{"compound": "hauerite (MnS2)", "space_group": "Pa-3, #205", "measured": "formation enthalpy = -53.5 kcal/mol (298 K)", "method": "r²SCAN", "formation enthalpy [eV per atom]": -0.72}
{"compound": "Sc5Ge3", "space_group": "P63/mcm", "method": "revPBE", "formation enthalpy [eV per atom]": -0.82}